First-principles data

Compound, Space group, Method, Result
C40 TaGe2, P6422, r2SCAN, conventional cell volume 144.3 Å³; number of formula units Z 3
HfZrO₄, "I-4m2, #119", LDA, conventional cell volume 164.7 Å³; number of atoms in the cell 12
rhombohedral GeSi₃O₈, "R3m, #160", PBEsol, conventional cell volume (hexagonal axes) 647.3 Å³; number of formula units Z 3; volume per atom 17.98 Å³
wurtzite ZnSe, "P6₃mc, #186", PBE, conventional cell volume (4 atoms) 94.30 Å³
rhombohedral Sc₃InO₆, "R-3, #148", r²SCAN+D3(BJ), "conventional cell volume (hexagonal axes, Z = 6) 730.3 Å³"
cubic NiAlPb, "F-43m, #216", mBEEF, conventional cell volume 216.5 Å³; number of formula units Z 4
monoclinic NiMnF₈, "C2/m, #12", r²SCAN+rVV10, conventional cell volume 223.2 Å³; number of atoms in the cell 20
tetragonal MnN, -, r2SCAN, conventional cell volume 36.72 Å³; number of atoms in the cell 4